Calculated properties

1. AlLaO3 (space group P-3m1): DFT (PBEsol) unit cell volume 124.7 Å³, number of atoms in the cell 10
2. AuMg3RbTe4 (space group R-3m): HSEsol unit cell volume (hexagonal axes) 1862 Å³, number of formula units Z 6
3. SnFe6 (space group R-3m): DFT (r2SCAN) unit cell volume (hexagonal axes, 21 atoms) 271.9 Å³, volume per atom 12.95 Å³
4. NpAu2Rb2Te4 (space group C2/m): r²SCAN+rVV10 unit cell volume (Z = 2) 608.8 Å³, volume per atom 33.82 Å³